Calculated properties

Within PBE+D3(BJ), ZrTiSn2S8 (P2) is found to have a unit cell volume (12 atoms) of 259.0 Å³ and a volume per atom of 21.58 Å³. TiV2CN2 (P-3m1) was studied in r²SCAN, where its unit cell volume equals 54.06 Å³ and its number of formula units Z equals 1. Zn3SeTe2 (C222) was studied in Stillinger-Weber (force field), where its unit cell volume (24 atoms) equals 635.1 Å³ and its volume per atom equals 26.46 Å³. TiP2 (Pnma) was studied in r²SCAN, where its unit cell volume equals 170.5 Å³ and its number of atoms in the cell equals 12. CuPt-ordered In0.5Ga0.5As was studied in PET-MAD-S 1.6 (machine-learned potential), where its unit cell volume (hexagonal axes, 12 atoms) equals 307.9 Å³. Within GGA-PBEsol, SmS (Fm-3m) is found to have a unit cell volume (8 atoms) of 184.0 Å³. Within r²SCAN, Rb5InC2O6F2 (Pm) is found to have a unit cell volume (Z = 1) of 300.2 Å³. Within r²SCAN, Ta3Nb2C5 (Immm) is found to have a unit cell volume of 223.3 Å³ and a number of formula units Z of 2.